| crystal | symmetry | functional | magnetic moment [μB/formula unit] |
|---|---|---|---|
| Cs2Zn2BeTe4 (cesium zinc beryllium telluride) | Ibam | r²SCAN | 0.00 |